DFT-PBEsol gives Ni$_{2}$MgGe (Fm-3m, no. 225) a total magnetic moment of 0.00 μB per formula unit.
DFT (r2SCAN) gives Pd$_{6}$SrSb$_{4}$ (P-6m2, no. 187) a total magnetic moment of 0.00 μB per formula unit.
r2SCAN+U predicts that MgCrP2O7 (C2) has a total magnetic moment of 0.00 μB per formula unit.
DFT-PBEsol gives SnFe$_{2}$Zr$_{2}$ (Cmmm, no. 65) (remark: another spin order may be lower) a total magnetic moment of 1.57 μB per formula unit.
DFT-PBE predicts that Cr$_{12}$Y$_{2}$Sb$_{7}$ (P3, no. 143) has a total magnetic moment of 0.34 μB per formula unit.
DFT (r2SCAN) gives Be$_{6}$NiFe (Pmmm, no. 47) a total magnetic moment of 0.00 μB per formula unit.
PBE+U gives CoScBO$_{4}$ (Pmc2$_{1}$, no. 26) a total magnetic moment of 0.00 μB per formula unit.
DFT (r2SCAN) predicts that La8MgCo2 (C2/m) has a total magnetic moment of 0.79 μB per formula unit.